Task: estimate the optB86b-vdW result for MgAlGaSnAs4 in I-4.
Answer: unit-cell volume 408.5 Å³ and number of atoms in the cell 16

Task: estimate the r2SCAN result for Mn3OF5 in Cmmm, orthorhombic.
Answer: unit-cell volume (Z = 4) 443.5 Å³

Task: estimate the r2SCAN result for Tl2CaSnO6 in R3, rhombohedral.
Answer: unit-cell volume (hexagonal axes, 30 atoms) 414.3 Å³ and volume per atom 13.81 Å³

Q: What does PBEsol give for ordered In0.5Sc0.5N in C2/m, monoclinic?
A: The unit-cell volume is 190.2 Å³, the number of atoms in the cell is 16 and the volume per atom is 11.89 Å³.

Task: estimate the r2SCAN+rVV10 result for barium metavanadate (BaV2O6) in C2/m, monoclinic.
Answer: unit-cell volume (18 atoms) 241.4 Å³

Q: What does LDA give for CsDyCdSe3 in Cmcm?
A: The unit-cell volume (24 atoms) is 694.6 Å³.

Q: What does r2SCAN give for Ti3Cu2 in I4/mmm, tetragonal?
A: The unit-cell volume (10 atoms) is 147.3 Å³.

Task: estimate the r2SCAN+rVV10 result for Zr2AlN in P-3m1, trigonal.
Answer: unit-cell volume (4 atoms) 65.36 Å³ and volume per atom 16.34 Å³

Q: What does PBE give for FeScSbO6 in P312, trigonal?
A: The unit-cell volume is 101.2 Å³ and the number of formula units Z is 1.

Task: estimate the PET-MAD-S 1.6 (machine-learned potential) result for MgYAu2 in P63/mmc, hexagonal.
Answer: unit-cell volume 170.2 Å³ and number of formula units Z 2

Task: estimate the r2SCAN+rVV10 result for LiSbTe2 in R-3m, rhombohedral.
Answer: unit-cell volume (hexagonal axes, 12 atoms) 337.0 Å³ and volume per atom 28.08 Å³

Task: estimate the r2SCAN result for Cu2SiSe3 in Cc, monoclinic.
Answer: unit-cell volume (Z = 4) 496.3 Å³

Task: estimate the PBE result for B1 barium monoselenide.
Answer: unit-cell volume (Z = 4) 302.6 Å³

Q: What does rev-vdW-DF2 give for Hf2TiSe6 in C2/m, monoclinic?
A: The unit-cell volume (18 atoms) is 427.9 Å³.

Q: What does PBE give for LaCoO2Se in Pmm2, orthorhombic?
A: The unit-cell volume (Z = 1) is 81.05 Å³.

Q: What does SevenNet-0 (machine-learned potential) give for Cd2Zn3Se4Te in R3m?
A: The unit-cell volume (hexagonal axes) is 812.8 Å³ and the number of formula units Z is 3.